{"formula": "Mo₆SrS₈", "sg": "R3̄", "xc": "r²SCAN", "total magnetic moment [μB/formula unit]": 1.76}
{"formula": "Pt₅B₂", "sg": "C2/c", "xc": "r²SCAN", "total spin moment [μB per formula unit]": 0.00}
{"formula": "Sc3OsC4", "sg": "Immm", "xc": "r²SCAN", "magnetic moment [μB per formula unit]": 0.00}
{"formula": "Ba2NiO3F", "sg": "P4/nmm", "xc": "r²SCAN", "remark": "another spin order may be lower", "total magnetization [μB per formula unit]": 1.01}
{"formula": "In₃Ti₂La", "sg": "P4/mmm", "xc": "PBEsol+SOC", "remark": "another spin order may be lower", "net moment per formula unit [μB]": 1.13}
{"formula": "BiMgCa₂H₄", "sg": "P4/mmm", "xc": "GGA-PBE", "magnetic moment per formula unit [μB]": 0.00}
{"formula": "K2U3WO12", "sg": "P-1", "xc": "r2SCAN+U", "total magnetization [μB per formula unit]": 0.00}
{"formula": "Mn8Al7Si9", "sg": "P4mm", "xc": "r²SCAN", "remark": "the magnetic order is undecided", "magnetic moment [μB per formula unit]": 0.99}
{"formula": "TiZrPb₁₈O₂₂", "sg": "I4", "xc": "HSE06+D3", "magnetic moment [μB/formula unit]": 0.00}
{"formula": "MnLi₂N₂", "sg": "P3̄m1", "xc": "r2SCAN+rVV10", "net magnetic moment [μB/formula unit]": 0.00}
{"formula": "YLaI₃Cl₃", "sg": "P6̄", "xc": "r2SCANh", "magnetic moment [μB/formula unit]": 0.00}
{"formula": "AuFe₄Nb₅", "sg": "P4/mmm", "xc": "r²SCAN", "remark": "doubtful; another spin order may be lower", "net moment [μB/formula unit]": 4.97}